Computed values

| Formula | Symmetry | Theory | Result |
|---|---|---|---|
| Zr3Ti2Sb3Se | P63/mcm | r2SCAN meta-GGA | unit cell volume (18 atoms) 366.5 Å³ |
| wurtzite gallium antimonide | P63mc, no. 186 | AM05 | cell volume (4 atoms) 116.8 Å³; volume per atom 29.21 Å³ |